{"formula": "intermetallic MnZn", "sg": "Pm-3m", "xc": "LDA", "unit cell volume [Å³]": 24.32, "number of formula units Z": 1, "volume per atom [Å³]": 12.16}
{"formula": "Cs2AgCl (cesium silver chloride)", "sg": "Cmcm", "xc": "PBEsol", "unit cell volume (Z = 4) [Å³]": 678.5}
{"formula": "CoNiTe2 (cobalt nickel telluride)", "sg": "R-3m", "xc": "vdW-DF", "unit cell volume (hexagonal axes) [Å³]": 242.1, "number of formula units Z": 3}
{"formula": "intermetallic TiZrAg", "sg": "I4mm", "xc": "PBEsol", "unit cell volume (6 atoms) [Å³]": 111.3}
{"formula": "intermetallic La4Mg3Ga", "sg": "R-3m", "xc": "PBEsol", "unit cell volume (hexagonal axes) [Å³]": 683.4, "number of formula units Z": 3, "volume per atom [Å³]": 28.47}
{"formula": "Sc2MoN4", "sg": "Fd-3m", "xc": "r2SCAN", "unit cell volume (56 atoms) [Å³]": 678.7, "volume per atom [Å³]": 12.12}
{"formula": "Sr2(HSO4)2(SO4)", "sg": "P-1", "xc": "r²SCAN+rVV10", "unit cell volume [Å³]": 459.0, "number of atoms in the cell": 38}
{"formula": "W2N (tungsten nitride)", "sg": "I4_1/amd", "xc": "PBEsol", "unit cell volume [Å³]": 142.8, "number of atoms in the cell": 12}
{"formula": "SiPd", "sg": "I-4m2", "xc": "LDA", "unit cell volume (Z = 2) [Å³]": 59.52}
{"formula": "BaPbTiNbO6", "sg": "I4/mmm", "xc": "r2SCAN", "unit cell volume (40 atoms) [Å³]": 523.1}
{"formula": "ordered PbSe0.2Te0.8", "sg": "C2/m", "xc": "PBEsol", "unit cell volume (20 atoms) [Å³]": 647.0, "volume per atom [Å³]": 32.35}
{"formula": "Al4InP3Sb2", "sg": "Cm", "xc": "PBEsol", "unit cell volume [Å³]": 493.4, "number of formula units Z": 2}
{"formula": "Sc4Nb4SnGe3", "sg": "I4mm", "xc": "PET-OMAD-S (machine-learned potential)", "unit cell volume [Å³]": 460.6, "number of atoms in the cell": 24}
{"formula": "Pb2SiO4", "sg": "C2/c", "xc": "r2SCAN", "unit cell volume [Å³]": 1802, "number of atoms in the cell": 112}
{"formula": "Li4CdN2 (lithium cadmium nitride)", "sg": "R-3m", "xc": "PBEsol", "unit cell volume (hexagonal axes, 21 atoms) [Å³]": 229.0}
{"formula": "ordered Hf0.5Zr0.5O2", "sg": "P2_1/c", "xc": "MACE-MPA-0+D3(BJ) (machine-learned potential)", "unit cell volume (12 atoms) [Å³]": 154.3}
{"formula": "AlGaS2Te", "sg": "Cc", "xc": "MS1", "unit cell volume (20 atoms) [Å³]": 529.7}
{"formula": "CuFe5S8", "sg": "C2", "xc": "r2SCAN", "unit cell volume (28 atoms) [Å³]": 563.4}
{"formula": "La5C (lanthanum carbide)", "sg": "R-3m", "xc": "r2SCAN", "unit cell volume (hexagonal axes, Z = 3) [Å³]": 591.4}
{"formula": "LuSBr", "sg": "Pmmn", "xc": "r²SCANh", "unit cell volume (Z = 2) [Å³]": 178.3}
{"formula": "NbIrSi (niobium iridium silicide)", "sg": "Pnma", "xc": "PBEsol", "unit cell volume (12 atoms) [Å³]": 175.5}
{"formula": "intermetallic MnCo", "sg": "P4/mmm", "xc": "PBEsol", "unit cell volume [Å³]": 20.19, "number of atoms in the cell": 2, "volume per atom [Å³]": 10.10}
{"formula": "Hg3ZnS4", "sg": "P-43m", "xc": "PBEsol", "unit cell volume (8 atoms) [Å³]": 189.2}
{"formula": "SrCrVO5 (strontium chromium vanadium oxide)", "sg": "C2/c", "xc": "r²SCAN+U", "unit cell volume (32 atoms) [Å³]": 411.5, "volume per atom [Å³]": 12.86}